Task: estimate the r2SCAN+rVV10 result for NaSb₂Ta₄ in I4/mmm.
Answer: volume of the conventional unit cell 291.2 Å³ and number of atoms in the cell 14

Task: estimate the MEAM (force field) result for L12 CuPt₃.
Answer: volume of the conventional unit cell 57.50 Å³ and number of formula units Z 1

Q: What does BEEF-vdW give for Cu₂Se₂SiTe₂Zn in Fmm2?
A: The volume of the conventional unit cell is 805.6 Å³ and the number of formula units Z is 4.

Task: estimate the HSE06 result for Ge₂Ni₃Si₂Zr in Pm.
Answer: volume of the conventional unit cell (8 atoms) 113.7 Å³

Task: estimate the r²SCAN result for Gd₂HgO₄ in P3̄m1.
Answer: volume of the conventional unit cell 115.7 Å³ and number of formula units Z 1

Task: estimate the PBEsol result for MgCu2-type SrAl2 in Fd-3m.
Answer: volume of the conventional unit cell (Z = 8) 551.5 Å³

Task: estimate the r²SCAN result for CuIr2Te4 in Fd-3m.
Answer: volume of the conventional unit cell (Z = 8) 1354 Å³

Task: estimate the LDA result for In3Al3P5Sb in P3m1.
Answer: volume of the conventional unit cell (12 atoms) 282.9 Å³ and volume per atom 23.58 Å³

Task: estimate the LDA result for Mo in P63/mmc.
Answer: volume of the conventional unit cell 30.83 Å³ and number of atoms in the cell 2

Task: estimate the r²SCAN result for Pb5SnS4Se2 in P-3m1.
Answer: volume of the conventional unit cell (Z = 1) 326.7 Å³

Task: estimate the vdW-DF-cx result for Ag₂LaO₁₆W₄Y in C2.
Answer: volume of the conventional unit cell (Z = 2) 631.8 Å³

Q: What does PET-MAD-S 1.6 (machine-learned potential) give for C₂Ca in I4/mmm?
A: The volume of the conventional unit cell (6 atoms) is 97.26 Å³.

Task: estimate the SevenNet-l3i5 (machine-learned potential) result for HfS₈Zr₃ in P4̄3m.
Answer: volume of the conventional unit cell 251.9 Å³ and number of formula units Z 1

Q: What does rev-vdW-DF2 give for Ni5SiSeS in Cmcm?
A: The volume of the conventional unit cell (Z = 4) is 436.6 Å³ and the volume per atom is 13.64 Å³.

Q: What does optB88-vdW give for AsIn in P4/nmm?
A: The volume of the conventional unit cell (Z = 2) is 101.9 Å³.

Task: estimate the r²SCAN result for Co₅Mn₂Sn in P4/mmm.
Answer: volume of the conventional unit cell 100.0 Å³ and number of formula units Z 1

Task: estimate the rev-vdW-DF2 result for 4Hb-Se₂Ta.
Answer: volume of the conventional unit cell 260.3 Å³, number of atoms in the cell 12 and volume per atom 21.69 Å³

Q: What does r²SCAN give for CoRh₅Y₆ in Cmmm?
A: The volume of the conventional unit cell (Z = 2) is 477.6 Å³.

Q: What does PET-OMAD-S (machine-learned potential) give for epsilon-Cu3Sn in Pmmn?
A: The volume of the conventional unit cell is 110.3 Å³, the number of atoms in the cell is 8 and the volume per atom is 13.79 Å³.

Task: estimate the SevenNet-0 (machine-learned potential) result for SrAuSn2 in Cmcm.
Answer: volume of the conventional unit cell (16 atoms) 458.3 Å³

Q: What does r²SCAN give for Al₃AsSb₂ in P3m1?
A: The volume of the conventional unit cell is 163.6 Å³ and the number of formula units Z is 1.

Q: What does r²SCAN give for AsNb in P6₃mc?
A: The volume of the conventional unit cell (Z = 2) is 85.48 Å³ and the volume per atom is 21.37 Å³.

Q: What does PET-OMat-S (machine-learned potential) give for P₄RuSn₄ in P1?
A: The volume of the conventional unit cell (9 atoms) is 203.1 Å³.

Task: estimate the r2SCAN+rVV10 result for Ba₃In₂O₄S₂ in Amm2.
Answer: volume of the conventional unit cell (22 atoms) 492.6 Å³

Task: estimate the PBEsol result for SmNiGe in Pnma.
Answer: volume of the conventional unit cell 214.4 Å³ and number of atoms in the cell 12

Task: estimate the PBE+D3 result for zinc-blende SeZn.
Answer: volume of the conventional unit cell (8 atoms) 182.9 Å³ and volume per atom 22.86 Å³

Task: estimate the r²SCAN result for Ir₃La₅MgO₁₆ in P1̄.
Answer: volume of the conventional unit cell (25 atoms) 320.0 Å³

Q: What does MACE-MPA-0+D3(BJ) (machine-learned potential) give for B₂Ga₅InSb₈ in R3m?
A: The volume of the conventional unit cell (hexagonal axes) is 1275 Å³ and the number of formula units Z is 3.

Task: estimate the HSE06 result for CsO4Br in I41/amd.
Answer: volume of the conventional unit cell 510.1 Å³, number of formula units Z 4 and volume per atom 21.25 Å³

Task: estimate the r²SCAN result for Al₃LaO₇Sr in Cmm2.
Answer: volume of the conventional unit cell 651.8 Å³ and number of formula units Z 4

Task: estimate the HSE06 result for Hf₃Ta₂Zr in P4/mmm.
Answer: volume of the conventional unit cell 126.9 Å³ and number of formula units Z 1

Q: What does PBEsol give for AgMgO₄P in Cmcm?
A: The volume of the conventional unit cell (28 atoms) is 310.6 Å³.